{"formula": "Ag4CuAl5", "sg": "#187", "xc": "revPBE", "volume of the conventional unit cell [Å³]": 166.7, "number of formula units Z": 1}
{"formula": "CaAl2O4", "sg": "Cmcm", "xc": "r²SCAN", "volume of the conventional unit cell [Å³]": 265.7, "number of atoms in the cell": 28, "volume per atom [Å³]": 9.490}
{"formula": "RuAl3", "sg": "#136", "xc": "HSE", "volume of the conventional unit cell (Z = 4) [Å³]": 273.9, "volume per atom [Å³]": 17.12}
{"formula": "Ba2PdZn3As4", "sg": "#115", "xc": "r2SCAN+rVV10", "volume of the conventional unit cell [Å³]": 223.6, "number of atoms in the cell": 10}
{"formula": "Sc4Mg3Zr", "sg": "#123", "xc": "r²SCAN", "volume of the conventional unit cell (Z = 1) [Å³]": 189.0}
{"formula": "ZnB2O4", "sg": "#5", "xc": "r2SCAN+rVV10", "volume of the conventional unit cell (Z = 2) [Å³]": 133.7, "volume per atom [Å³]": 9.550}
{"formula": "Zn2AlSi2N5", "sg": "C2221", "xc": "GGA-PBE", "volume of the conventional unit cell (40 atoms) [Å³]": 420.8, "volume per atom [Å³]": 10.52}
{"formula": "Ba2AlTaO6", "sg": "Fm-3m", "xc": "SevenNet-l3i5 (machine-learned potential)", "volume of the conventional unit cell [Å³]": 522.9, "number of formula units Z": 4}
{"formula": "baddeleyite TiO2", "xc": "MACE-MPA-0+D3(BJ) (machine-learned potential)", "volume of the conventional unit cell [Å³]": 116.1, "number of formula units Z": 4}
{"formula": "Ge", "sg": "#166", "xc": "PET-OMat-S (machine-learned potential)", "volume of the conventional unit cell (hexagonal axes) [Å³]": 59.16, "number of atoms in the cell": 3}
{"formula": "TiTa2C3", "sg": "#139", "xc": "r²SCAN", "volume of the conventional unit cell (12 atoms) [Å³]": 129.8}
{"formula": "Zr2Te3Cl4", "sg": "#1", "xc": "r2SCAN+rVV10", "volume of the conventional unit cell [Å³]": 276.4, "number of atoms in the cell": 9, "volume per atom [Å³]": 30.71}